NiAs-type LaI / r2SCAN+rVV10 / cell volume (4 atoms): 131.2 Å³
GaCu2PtSc4 in R-3m, no. 166 / HSE06 / cell volume (hexagonal axes): 428.1 Å³ / number of formula units Z: 3
V2SnBaO8 in P-3, no. 147 / r2SCAN / cell volume (12 atoms): 186.2 Å³
AlNaSe2 in I4/mcm, no. 140 / r2SCAN / cell volume: 370.1 Å³ / number of formula units Z: 4
Pt5Ca in P6/mmm, no. 191 / PBE / cell volume: 111.2 Å³ / number of formula units Z: 1
BP in P-6m2, no. 187 / rev-vdW-DF2 / cell volume: 63.93 Å³ / number of atoms in the cell: 4
cubic TiBaO3 / PBE / cell volume (Z = 1): 65.41 Å³ / volume per atom: 13.08 Å³
TiSe3 in P21/m, no. 11 / r2SCAN+rVV10 / cell volume: 174.0 Å³ / number of atoms in the cell: 8
Al2AgAu2Sr in C2/m, no. 12 / vdW-DF2 / cell volume (Z = 2): 279.2 Å³
NiPtCoFe in Pm, no. 6 / EAM (force field) / cell volume (12 atoms): 141.2 Å³ / volume per atom: 11.77 Å³
InFeSc3 in Pm-3m, no. 221 / r2SCAN / cell volume: 110.7 Å³ / number of atoms in the cell: 5
CuZnH3 in Pm-3m / PBE / cell volume: 43.53 Å³ / number of atoms in the cell: 5
ordered Hf0.5Zr0.25Ti0.25O2 in Imm2, no. 44 / HSE06 / cell volume (24 atoms): 289.0 Å³ / volume per atom: 12.04 Å³
Rh5As2 in Cmcm, no. 63 / r2SCAN+rVV10 / cell volume: 421.4 Å³ / number of formula units Z: 4
InTiB in P-6m2, no. 187 / r2SCAN / cell volume (6 atoms): 89.10 Å³ / volume per atom: 14.85 Å³
scheelite-type OsKO4 / r2SCAN / cell volume: 407.3 Å³ / number of formula units Z: 4